compound; space group; method; result
LaYN2; C2/m, no. 12; PBE; "conventional cell volume 267.6 Å³; number of formula units Z 4"
Co2NiSi6; I4/mmm, no. 139; PBEsol; "volume of the unit cell 226.6 Å³; number of formula units Z 2"
HfNi2Si2; I4/mmm, no. 139; vdW-DF2; "cell volume V (10 atoms) 143.9 Å³; volume per atom 14.39 Å³"
Pb3HfZr2Se9; P3m1, no. 156; PET-OMat-S (machine-learned potential); "cell volume 456.9 Å³; number of formula units Z 1; volume per atom 30.46 Å³"
CaMgAuSi2; I-4m2, no. 119; MACE-MPA-0 (machine-learned potential); "cell volume 194.3 Å³; number of formula units Z 2; volume per atom 19.43 Å³"
Cs3YRu4Si2P2; P4/nmm; r²SCAN+rVV10; "conventional cell volume 808.8 Å³; number of formula units Z 2; volume per atom 33.70 Å³"
Hf3Co2RhGa3; P-62m, no. 189; r²SCAN; "cell volume 140.5 Å³; number of formula units Z 1"
Hg2ZnTe3; I-4m2, no. 119; Stillinger-Weber (force field); "unit cell volume 381.7 Å³; number of atoms in the cell 12"
TiPt2Al; P4/mmm, no. 123; r²SCAN; unit cell volume (4 atoms) 59.05 Å³
CaPd2As2; I4/mmm, no. 139; r²SCAN; "unit cell volume 189.7 Å³; number of atoms in the cell 10"
scheelite-type BaMoO4; I41/a; HSE06; "volume of the unit cell 404.4 Å³; number of atoms in the cell 24"
ZrTiSe4; P2_1/m, no. 11; MACE-MPA-0 (machine-learned potential); "unit cell volume 270.2 Å³; number of formula units Z 2"
La2PdO4; I4_1/acd, no. 142; HSE06; "unit cell volume 838.3 Å³; number of atoms in the cell 56; volume per atom 14.97 Å³"
MgScAu2; Fm-3m, no. 225; LDA; "cell volume V 279.4 Å³; number of formula units Z 4"
AgInS2; P63/mmc; MACE-MPA-0 (machine-learned potential); "volume of the unit cell 166.0 Å³; number of atoms in the cell 8"
Sr2ErPt4Ga3; P-4m2; SevenNet-l3i5 (machine-learned potential); "volume of the conventional unit cell (10 atoms) 216.6 Å³; volume per atom 21.66 Å³"